{"formula": "Na2NiSi4O10", "sg": "P-1, No. 2", "xc": "r2SCAN+U", "me* (5° from [110]) [m_0]": 2.5, "me* (10° from [1−10]) [m_0]": 10, "effective electron mass along c* [m_0]": 20}
{"formula": "Ba3Y2H2O5", "sg": "Imm2, No. 44", "xc": "r2SCAN", "a-axis electron effective mass [m_0]": 1.6, "electron effective mass along the c axis [m_0]": 2.0}
{"formula": "In2TeSe2", "sg": "C2/m", "xc": "r2SCAN+rVV10", "b-axis electron effective mass [m_0]": 0.14, "effective mass of conduction electrons along a direction inclined 19° to the reciprocal lattice vector a* [m_0]": 0.26, "electron m* at 19° relative to the c axis [m_0]": 0.28}
{"formula": "C30H40S2", "sg": "P-1, No. 2", "xc": "r2SCAN+rVV10", "me* (23° from [110]) [m_0]": 0.81, "me* (17° from [1−10]) [m_0]": 4.3}
{"formula": "cesium lead tantalum chloride Cs2PbTa6Cl18", "sg": "R-3, No. 148", "xc": "r2SCAN", "electron effective mass in the ab plane [m_0]": 10, "electron effective mass along the c axis [m_0]": 19}
{"formula": "calcium titanium osmium oxide CaTiOsO6", "sg": "C2, No. 5", "xc": "r2SCAN", "electron effective mass at 11° from the normal to the ab plane [m_0]": 11, "b-axis electron effective mass [m_0]": 11, "electron effective mass along a direction 11° from [100] [m_0]": 25}
{"formula": "magnesium beryllium chloride Mg2BeCl6", "sg": "C2/c, No. 15", "xc": "r2SCAN+rVV10", "electron m* at 9° relative to the c axis [m_0]": 0.47, "conduction-band effective mass normal to that direction [m_0]": 0.45}
{"formula": "SnSiO3", "sg": "R-3, No. 148", "xc": "r2SCAN+rVV10", "electron effective mass in the ab plane [m_0]": 0.64, "electron effective mass along the c axis [m_0]": 4.4}
{"formula": "SrAlO(BO3)", "sg": "Pccn, No. 56", "xc": "r2SCAN", "b-axis electron effective mass [m_0]": 0.49, "a-axis electron effective mass [m_0]": 0.52, "electron effective mass along the c axis [m_0]": 0.54}
{"formula": "C8H6CrO3", "sg": "P21/c", "xc": "r2SCAN+rVV10", "electron effective mass along [101] [m_0]": 7.2, "b-axis electron effective mass [m_0]": 9.7}
{"formula": "C10H18O4Sn2", "sg": "P-1, No. 2", "xc": "r2SCAN+rVV10", "me* (11° from [011]) [m_0]": 22, "me* (20° from [11−1]) [m_0]": 41}
{"formula": "RbK3Ag2Bi2 intermetallic", "sg": "Pm, No. 6", "xc": "r2SCAN+rVV10", "me* (9° from [10−1]) [m_0]": 0.33, "conduction-band effective mass normal to that direction [m_0]": 0.21}
{"formula": "Sr2FeScAsO3", "sg": "P4/nmm, No. 129", "xc": "r2SCAN", "electron effective mass in the ab plane [m_0]": 0.97}
{"formula": "cesium iridium silver hydride Cs2IrAgH6", "sg": "P-3m1, No. 164", "xc": "r2SCAN", "electron effective mass in the ab plane [m_0]": 0.94, "electron effective mass along the c axis [m_0]": 1.1}
{"formula": "Ni2Mn3Ti(PO4)6", "sg": "P1, No. 1", "xc": "r2SCAN+U", "electron effective mass along [1−10] [m_0]": 0.86, "me* (3° from [110]) [m_0]": 0.91}
{"formula": "cadmium aluminum neptunium oxide CdAlNpO6", "sg": "P-31c, No. 163", "xc": "r2SCAN", "electron effective mass in the ab plane [m_0]": 17, "electron effective mass along the c axis [m_0]": 42}
{"formula": "potassium sodium manganese bromide KNa2MnBr6", "sg": "P1, No. 1", "xc": "r2SCAN+U+rVV10", "me* (5° from [110]) [m_0]": 5.4, "me* (20° from [1−1−1]) [m_0]": 11, "me* (23° from [1−11]) [m_0]": 35}
{"formula": "calcium gold sulfide CaAu2S2", "sg": "I4_1/amd, No. 141", "xc": "r2SCAN", "electron effective mass in the ab plane [m_0]": 0.69, "electron effective mass along the c axis [m_0]": 0.31}
{"formula": "LiSb2F7", "sg": "Pnma, No. 62", "xc": "r2SCAN+rVV10", "b-axis electron effective mass [m_0]": 0.47, "a-axis electron effective mass [m_0]": 0.97, "electron effective mass along the c axis [m_0]": 1.0}
{"formula": "C12H11BrN2O2", "sg": "P-1, No. 2", "xc": "r2SCAN+rVV10", "me* (11° from [01−1]) [m_0]": 1.9, "effective mass of conduction electrons along a direction inclined 18° to the reciprocal lattice vector a* [m_0]": 3.8, "electron effective mass at 27° from the b axis [m_0]": 9.5}
{"formula": "zinc gallium chromium selenide Zn2GaCr3Se8", "sg": "R-3m, No. 166", "xc": "r2SCAN", "electron effective mass in the ab plane [m_0]": 0.22, "electron effective mass along the c axis [m_0]": 0.28}
{"formula": "Ca13Nb3Si8O36", "sg": "P1", "xc": "r2SCAN", "a-axis electron effective mass [m_0]": 49}
{"formula": "Gd4N2SeS2", "sg": "C2/m", "xc": "r2SCAN", "b-axis electron effective mass [m_0]": 0.49, "electron effective mass along a direction 16° from [100] [m_0]": 1.9, "electron effective mass at 16° from the normal to the ab plane [m_0]": 5.0}
{"formula": "AcCrPoO6", "sg": "P-31c, No. 163", "xc": "r2SCAN", "electron effective mass in the ab plane [m_0]": 2.2, "electron effective mass along the c axis [m_0]": 2.4}